Ba₄Y₂Cu₅PdO₁₄ (Pmmm) was studied in r²SCAN+U, where its g(E_F) equals 0.28 per eV per atom.